Calculated properties

When MnSn6 (space group Cmcm) is calculated with vdW-DF-cx (remark: another spin order may be lower), the magnetic moment is 3.31 μB/formula unit.
We ran r2SCAN on CeFeSi (space group P4/nmm) and found that its total magnetization is 0.00 μB per formula unit.
When Nb4Mn4Ni4Tl3Ga (space group P-43m) is calculated with WC (remark: not the ground state), the magnetic moment is 7.77 μB/formula unit.
When ZrRu2O5 (space group P21/c) is calculated with r2SCAN, the total magnetic moment is 0.00 μB/formula unit.